According to r2SCAN + spin-orbit coupling, Rb3Ca2Cl2F5 in I4/mmm has an E_g (r2SCAN+SOC) of 6.15 eV.

At the r²SCAN level, Re substituting for Si in Bi4Si3O12 in I-43d (1 in 6) shows a net spin magnetization integrated over the cell of 0.999 μ_B and a maximum atom-resolved spin moment of 0.780 μ_B.

According to r2SCAN on a learned potential's paths, V_Zn migration in β-zinc diphosphide in P2₁/c (ion charge: 2, path: the easiest) has an activation energy for migration of 1.53 eV.

According to r2SCAN+U+rVV10, FeGaCl₆ in Cm has an occupied Cl 3p band center relative to the valence band maximum of -1.44 eV.

At the r²SCAN level, YRhWO6 in P21 shows an atomic volume of 14 Å^3/atom.

At the r2SCAN+rVV10 level, Pnnm PtGe₂(101)/F-43m YNiSb(100) shows a shortest film–substrate distance of 2.39 angstrom and an interfacial dipole of 0.90 eV.

According to r²SCAN, Y3NiPt2Sn3 in P-62m has an imaginary part of the dielectric constant due to interband transitions at 3 eV of 18 and an imaginary part of the dielectric constant due to interband transitions at 5 eV of 9.4.

At the r²SCAN level, cesium hexafluorosilicate in Fm-3m shows a magnetic moment of 0.0 μ_B/atom.

At the r2SCAN+U+rVV10 and HSE06 level, MoO(PO₄) in P4/n shows a wavenumber of the most intense infrared band of 1003 cm-1, an IR intensity of the most intense mode of 4804 km/mol, a total infrared absorption intensity of 8694 km/mol and a maximum polar-mode LO frequency ω_LO of 1212 cm-1.

According to r²SCAN, InGaSn₅ in P4/mmm (remark: elastically unstable) has a 11 component of the elastic stiffness tensor in Voigt notation of 49.6 GPa, a 12 component of the elastic stiffness tensor in Voigt notation of 52.7 GPa, a 13 component of the elastic stiffness tensor in Voigt notation of 44.9 GPa, a 33 component of the elastic stiffness tensor in Voigt notation of 59.6 GPa, a 44 component of the elastic stiffness tensor in Voigt notation of 3.2 GPa and a 66 component of the elastic stiffness tensor in Voigt notation of 12.4 GPa.

At the r2SCAN+U+rVV10 level, Cs₂YMn₃Cl₁₂ in R-3m shows a shortest Mn–Cl distance of 2.42 angstrom, a shortest Y–Cl distance of 2.64 angstrom and a shortest Cs–Cl distance of 3.82 angstrom.

At the r²SCAN level, MnPtAuZn in P4mm shows an atomic volume of 15 Å^3/atom.